{"compound": "TlRhF6", "space_group": "C2/m", "method": "r2SCAN+rVV10", "electrons per atom (filled shells, Tl 6s)": 0.7, "band centre from the valence band top (filled shells, Tl 6s) [eV]": -6.42, "electrons per atom (filled shells, Tl 6p)": 0.5, "band centre from the valence band top (filled shells, Tl 6p) [eV]": -5.27, "electrons per atom (filled shells, Rh 4d)": 7.0, "band centre from the valence band top (filled shells, Rh 4d) [eV]": -1.97}
{"compound": "Ti8Al3", "space_group": "C2/m", "system": "neutral Al vacancy (next to 12 Ti), 33-atom cell, Al-rich", "method": "r²SCAN", "formation energy [eV]": 3.69}
{"compound": "Hg0.1875Zn0.6875Cd0.125S0.1875Te0.8125/InAs0.5P0.1875Sb0.3125 on CdSe0.75Te0.25(110)", "method": "HSE06 + spin-orbit coupling", "hole barrier from the first layer into the second [eV]": -0.315, "calculated first layer's gap [eV]": 1.14, "calculated second layer's gap [eV]": 0.130}
{"compound": "tetragonal ZrZn2In", "space_group": "P4/mmm, #123", "method": "r²SCAN", "bulk modulus [GPa]": 102}